We ran r²SCAN on V2WMo intermetallic [Fm-3m, No. 225] and found that its plasma frequency ωp is 7.73 eV, its Fermi velocity vF (rms) is 6.80 ×10⁵ m/s and its product of resistivity and mean free path is 6.21 ×10⁻¹⁶ Ω m². We ran r²SCAN on HoCuSb2 [P4/nmm] and found that its plasma frequency ωp is 5.07 eV, its Fermi velocity vF (rms) is 8.72 ×10⁵ m/s, its product of resistivity and mean free path is 19.3 ×10⁻¹⁶ Ω m², its smallest principal plasma frequency is 2.33 eV, its max. plasma freq. is 5.99 eV and its ρ0λ along the best axis is 14.5 ×10⁻¹⁶ Ω m². When CaPdPtAl2 intermetallic [P4/nmm, No. 129] is calculated with r²SCAN, the plasma frequency ωp is 4.85 eV, the Fermi velocity vF (rms) is 6.12 ×10⁵ m/s, the product of resistivity and mean free path is 13.7 ×10⁻¹⁶ Ω m², the smallest principal plasma frequency is 4.01 eV, the max. plasma freq. is 5.21 eV and the ρ0λ along the best axis is 11.6 ×10⁻¹⁶ Ω m². We ran r²SCAN on ytterbium palladium silicide (YbPd2Si) [Pnma, No. 62] and found that its plasma frequency ωp is 2.38 eV, its Fermi velocity vF (rms) is 1.47 ×10⁵ m/s, its product of resistivity and mean free path is 22.9 ×10⁻¹⁶ Ω m², its smallest principal plasma frequency is 1.85 eV, its max. plasma freq. is 2.93 eV and its ρ0λ along the best axis is 17.4 ×10⁻¹⁶ Ω m². When FePd9Ga2 intermetallic [P4/mmm, No. 123] is calculated with r²SCAN, the plasma frequency ωp is 3.12 eV, the Fermi velocity vF (rms) is 2.74 ×10⁵ m/s, the product of resistivity and mean free path is 16.2 ×10⁻¹⁶ Ω m², the smallest principal plasma frequency is 2.31 eV, the max. plasma freq. is 3.46 eV and the ρ0λ along the best axis is 13.4 ×10⁻¹⁶ Ω m². When Zr2AsSe6 [C2/m, No. 12] is calculated with r2SCAN+rVV10, the plasma frequency ωp is 1.87 eV, the Fermi velocity vF (rms) is 2.79 ×10⁵ m/s, the product of resistivity and mean free path is 42.8 ×10⁻¹⁶ Ω m², the smallest principal plasma frequency is 1.19 eV, the max. plasma freq. is 2.52 eV and the ρ0λ along the best axis is 25.8 ×10⁻¹⁶ Ω m². We ran r2SCAN+rVV10 on CaScBi2 intermetallic [R-3m, No. 166] and found that its plasma frequency ωp is 3.40 eV, its Fermi velocity vF (rms) is 5.50 ×10⁵ m/s, its product of resistivity and mean free path is 25.0 ×10⁻¹⁶ Ω m², its smallest principal plasma frequency is 2.62 eV, its max. plasma freq. is 3.73 eV and its ρ0λ along the best axis is 20.3 ×10⁻¹⁶ Ω m². When CaAsO3 [Cmcm] is calculated with r²SCAN, the plasma frequency ωp is 3.93 eV, the Fermi velocity vF (rms) is 11.3 ×10⁵ m/s, the product of resistivity and mean free path is 35.8 ×10⁻¹⁶ Ω m², the smallest principal plasma frequency is 0.19 eV, the max. plasma freq. is 6.78 eV and the ρ0λ along the best axis is 12.0 ×10⁻¹⁶ Ω m².